{"compound": "Cd2 O6 Pd1 Pu1", "space_group": "C2/m, no. 12", "method": "r2SCAN meta-GGA", "electron band mass [m₀]": 4.70}
{"compound": "C4H24Cl2N8NiO8S4", "space_group": "P-1", "method": "HSE06 hybrid DFT", "remark": "doubtful", "electron band mass [m₀]": 6.50}
{"compound": "Ag1 O4 Te1", "space_group": "C2/c, no. 15", "method": "r2SCAN meta-GGA", "electron band mass [m₀]": 1.60}
{"compound": "F5 O1 Sb1 Tl2", "space_group": "I4mm, no. 107", "method": "r²SCAN+rVV10", "electron band mass [m₀]": 0.69}
{"compound": "C12H32CuF2N4O4", "space_group": "P-1, no. 2", "method": "r²SCAN+rVV10", "electron band mass [m₀]": 46.00}
{"compound": "Ge1 In1 P1", "space_group": "P3m1, no. 156", "system": "lattice fixed to that of AlGeP", "method": "DFT (PBEsol)", "electron band mass [m₀]": 0.08}
{"compound": "Ba2 Pb1 Se3 Sr1 Te1", "space_group": "Pm, no. 6", "method": "DFT (PBEsol)", "electron band mass [m₀]": 0.40}
{"compound": "C11H12F2N4O3", "space_group": "P2_1, no. 4", "method": "r²SCAN+rVV10", "electron band mass [m₀]": 9.00}
{"compound": "C1 O1 Sc1 Y1", "space_group": "P6_3mc, no. 186", "method": "HSE06 hybrid DFT", "electron band mass [m₀]": 0.76}
{"compound": "zinc sulphide", "space_group": "P6_3mc, no. 186", "system": "under uniaxial strain of +2.4% in the [11-20] direction, other dimensions fixed", "lab value": "unstrained ZnS (phase not stated): electron mass 0.28 m_e (300 K)", "method": "DFT (PBEsol)", "electron band mass [m₀]": 0.16}
{"compound": "O1-nickel dioxide", "system": "-0.8% [1-100] uniaxial strain", "method": "MGGAC", "remark": "doubtful", "electron band mass [m₀]": 0.92}
{"compound": "C14H19NO4", "space_group": "P-1", "method": "r²SCAN+rVV10", "electron band mass [m₀]": 5.20}
{"compound": "C6H9N3S2", "space_group": "P2_1, no. 4", "system": "(001) biaxial strain, ε = -3%", "method": "OFR2", "electron band mass [m₀]": 2.26}
{"compound": "Cs1 Ge4 Li12 Na3 O16", "space_group": "I4/m, no. 87", "method": "r2SCAN meta-GGA", "electron band mass [m₀]": 0.51}
{"compound": "As1 Cd2 Ge2 P3", "space_group": "C2, no. 5", "method": "r2SCAN meta-GGA", "electron band mass [m₀]": 0.08}
{"compound": "Na2GeO3", "space_group": "Cmc21", "method": "r2SCAN meta-GGA", "electron band mass [m₀]": 0.44}